Computed values

At the r²SCAN + spin-orbit coupling level, rhombohedral silicon phosphide (R-3m) (remark: The undoped crystal's own electrons and holes change the coefficient by 10 μV/K or more up to 10¹⁸ per cm³ at 600 K and up to 10¹⁹ at 900 K, and the second set's often at heavier doping and lower temperature too. Those values hang on the gap, and on giving electrons and holes the same relaxation time. r2SCAN usually makes a gap too narrow. HSE06 gives these bands a gap of 1.09 eV) shows an intrinsic conductivity per unit relaxation time (σ/τ) at T = 600 K of 0.011 ×10¹⁸ per Ω m s and an intrinsic conductivity per unit relaxation time (σ/τ) at T = 900 K of 0.20 ×10¹⁸ per Ω m s.